Computed values

| formula | space group | functional | result |
|---|---|---|---|
| Ni2Al | Pnma | hybrid DFT (HSE06) | unit cell volume (12 atoms) 134.6 Å³ |
| Cu2TaAl | #8 | DFT (r2SCAN) | unit cell volume (Z = 38) 2076 Å³; volume per atom 13.66 Å³ |
| Sr2PdO3 | #71 | rev-vdW-DF2 | unit-cell volume 182.9 Å³; number of atoms in the cell 12 |
| Tl2Cu2Cl3Br3 | #8 | PET-OMat-S (machine-learned potential) | unit cell volume (20 atoms) 561.1 Å³ |
| L10 FePt | - | DFT (r2SCAN) | unit cell volume (2 atoms) 27.82 Å³; volume per atom 13.91 Å³ |
| MoTlO4 | Cmmm | DFT (r2SCAN) | unit-cell volume 154.5 Å³; number of atoms in the cell 12 |
| FeB2 | #62 | DFT (r2SCAN) | volume of the unit cell (Z = 4) 85.14 Å³ |
| Rb2NbCl6 | #225 | MACE-MPA-0 (machine-learned potential) | unit-cell volume 1110 Å³; number of formula units Z 4 |
| MgY3Si2 | P4/mmm | DFT (PBEsol) | unit cell volume (6 atoms) 136.0 Å³ |
| PtInGa | #216 | DFT (PBEsol) | unit cell volume (Z = 4) 234.0 Å³; volume per atom 19.50 Å³ |
| HfMo2O6 | #14 | r2SCAN+rVV10 | cell volume (72 atoms) 813.6 Å³ |
| YPdAu4 | #160 | DFT (PBEsol) | conventional cell volume (hexagonal axes) 331.8 Å³; number of formula units Z 3 |
| ScSiTe3 | #148 | r2SCAN+D4 | cell volume V (hexagonal axes) 926.1 Å³; number of atoms in the cell 30; volume per atom 30.87 Å³ |
| Sr2Ho3Te6 | #12 | DFT (r2SCAN) | unit cell volume (Z = 2) 766.9 Å³ |
| Ca2Ni3As4 | P4mm | DFT (r2SCAN) | unit cell volume (9 atoms) 158.2 Å³; volume per atom 17.58 Å³ |
| K2Pt2Bi | #71 | DFT (r2SCAN) | cell volume V 276.8 Å³; number of atoms in the cell 10 |
| BeZnS2 | #31 | DFT (PBEsol) | unit cell volume 132.2 Å³; number of atoms in the cell 8 |
| TiNbCo4 | F-43m | vdW-DF2 | unit cell volume 315.4 Å³; number of atoms in the cell 24; volume per atom 13.14 Å³ |
| V6MoW3 | Amm2 | DFT (PBEsol) | unit-cell volume 278.1 Å³; number of formula units Z 2; volume per atom 13.91 Å³ |
| MgTe | #164 | r2SCAN+D3(BJ) | volume of the unit cell (4 atoms) 131.0 Å³ |
| Na2MnF4 | #1 | DFT (r2SCAN) | volume of the conventional unit cell 271.3 Å³; number of formula units Z 3; volume per atom 12.92 Å³ |
| YTaBi2O8 | #65 | SevenNet-0 (machine-learned potential) | cell volume V (Z = 2) 355.0 Å³ |
| La2NiCuAs2 | #187 | hybrid DFT (HSE06) | volume of the conventional unit cell (6 atoms) 126.3 Å³ |
| Ti | #225 | rSCAN | unit-cell volume (4 atoms) 68.81 Å³; volume per atom 17.20 Å³ |